Calculated properties

With HISS, we obtain for CoSc2Mg2 (space group I4/mmm) a unit cell volume of 207.9 Å³ and a number of formula units Z of 2.

Calculations on NbZrBaSe5 (space group P1) with DFT (r2SCAN) yield a unit cell volume of 936.0 Å³ and a number of atoms in the cell of 32.

Calculations on OsRuSi2 (space group Fm-3m) with DFT (PBEsol) yield a unit cell volume (Z = 4) of 199.7 Å³.

Calculations on LiCuTiF6 (space group P312) with DFT (r2SCAN) yield a unit cell volume (9 atoms) of 97.74 Å³.

Calculations on ZrHfLa2O7 (space group Cm) with DFT (PBEsol) yield a conventional cell volume of 392.2 Å³, a number of atoms in the cell of 22 and a volume per atom of 17.83 Å³.

Calculations on CoZn2In (space group Pnma) with DFT (r2SCAN) yield a unit-cell volume (Z = 12) of 731.5 Å³.

With DFT (r2SCAN), we obtain for MoVTa8 (space group Cm) a cell volume (Z = 2) of 346.5 Å³.

Calculations on Cd2AsCl (space group P3m1) with AM05 yield a cell volume (Z = 1) of 117.6 Å³.

Calculations on L12 GaFe3 with DFT (r2SCAN) yield a volume of the conventional unit cell (Z = 1) of 48.28 Å³.

With r2SCAN-L, we obtain for Pd8Pt2NbTa (space group C2/m) a volume of the conventional unit cell of 374.0 Å³ and a number of formula units Z of 2.

With RPBE, we obtain for PbAl2TiO6 (space group I-42m) a cell volume V (20 atoms) of 214.5 Å³.

Calculations on Na2PdGe (space group P63/mmc) with DFT (r2SCAN) yield a conventional cell volume of 174.8 Å³ and a number of formula units Z of 2.

Calculations on In3Zn2CdLi3As3P3 (space group Pmm2) with DFT (r2SCAN) yield a cell volume (Z = 1) of 318.6 Å³.

With DFT (PBEsol), we obtain for Ti3Si2 (space group P4/mbm) a cell volume V (Z = 2) of 148.7 Å³.

With BEEF-vdW, we obtain for Pt5Ni (space group Cmmm) a conventional cell volume (Z = 2) of 182.7 Å³.

Calculations on Hf4C2AsTe (space group P-6m2) with r2SCAN+D3(BJ) yield a volume of the unit cell of 131.6 Å³ and a number of atoms in the cell of 8.

Calculations on CdCsAs (space group P4/nmm) with hybrid DFT (HSE06) yield a conventional cell volume (6 atoms) of 194.4 Å³.

Calculations on Pb2HfBaO6 (space group F-43m) with hybrid DFT (HSE06) yield a cell volume V of 586.3 Å³, a number of atoms in the cell of 40 and a volume per atom of 14.66 Å³.

Calculations on YClIBr (space group C2) with r2SCAN+D3(BJ) yield a unit cell volume (16 atoms) of 600.1 Å³.

Calculations on luzonite-type In3GaAs4 (space group P-43m) with DFT-LDA yield a unit-cell volume of 208.8 Å³ and a number of atoms in the cell of 8.

Calculations on Zr2TiCu (space group P4/mmm) with MS1 yield a unit-cell volume (Z = 1) of 74.82 Å³.

With optB86b-vdW, we obtain for zinc-blende GeC (space group F-43m) a unit cell volume (Z = 4) of 96.42 Å³.

Calculations on V4TaZr (space group F-43m) with DFT (PBEsol) yield a unit cell volume (Z = 4) of 365.5 Å³.

With PET-OMat-S (machine-learned potential), we obtain for Al2TlKF8 (space group Cmmm) a unit cell volume (Z = 2) of 340.7 Å³.

With DFT (PBE), we obtain for CuCo2Ru (space group Cm) a unit cell volume (Z = 2) of 96.20 Å³.

Calculations on Ga2Fe3 (space group R-3m) with DFT (r2SCAN) yield a volume of the unit cell (hexagonal axes, 30 atoms) of 410.6 Å³.

Calculations on V2B (space group I4/mcm) with DFT (r2SCAN) yield a unit cell volume of 124.8 Å³ and a number of formula units Z of 4.

Calculations on rock-salt TiN (space group Fm-3m) with AM05 yield a cell volume (8 atoms) of 74.43 Å³.

With r2SCAN+rVV10, we obtain for AgSbTe (space group Pnma) a unit cell volume (Z = 4) of 391.2 Å³.

With r2SCAN+U, we obtain for Mn2Ba2F11 (space group P3_2) a unit cell volume of 661.5 Å³ and a number of formula units Z of 3.

With r2SCAN+rVV10, we obtain for GaNb2Te4 (space group P21/c) a volume of the conventional unit cell (Z = 4) of 740.6 Å³.

With SevenNet-0 (machine-learned potential), we obtain for cristobalite-type germanium(IV) oxide (space group P4_12_12) a cell volume V (Z = 4) of 189.5 Å³.